First-principles data

## Pb2STe [R-3m, rhombohedral]
r²SCAN results
volume of the unit cell (hexagonal axes): 366.2 Å³
number of atoms in the cell: 12
volume per atom: 30.52 Å³

## AuNiSb [F-43m, cubic]
r²SCAN results
cell volume V (Z = 4): 219.5 Å³

## La2N3OY2 [Pm, monoclinic]
r²SCAN results
conventional cell volume (8 atoms): 129.5 Å³

## AgGaP4Si2 [I-4, tetragonal]
r²SCAN results
conventional cell volume: 312.6 Å³
number of atoms in the cell: 16

## HfMgZn2 [P4/mmm, tetragonal]
PET-OMat-S (machine-learned potential) results
cell volume (4 atoms): 71.39 Å³

## K2Li2SSe [P4mm, tetragonal]
vdW-DF-cx results
cell volume V (6 atoms): 137.9 Å³
volume per atom: 22.99 Å³

## NaSi3BO8 [P-1]
revPBE results
conventional cell volume (26 atoms): 317.5 Å³

## RbGeCl2F [Cm]
r2SCAN+rVV10 results
cell volume (10 atoms): 275.1 Å³
volume per atom: 27.51 Å³

## BHfInTi2 [P4/mmm, tetragonal]
r²SCAN results
volume of the conventional unit cell (Z = 1): 85.95 Å³

## AlCu2GaS2Se2 [C2, monoclinic]
Hartree-Fock results
cell volume V: 369.8 Å³
number of atoms in the cell: 16

## GeMn2MoO7 [Cm, monoclinic]
MACE-MPA-0 (machine-learned potential) results
cell volume (Z = 2): 303.9 Å³

## Ir2Pt2GeSi3 [Pm]
PET-OMat-S (machine-learned potential) results
conventional cell volume: 122.3 Å³
number of formula units Z: 1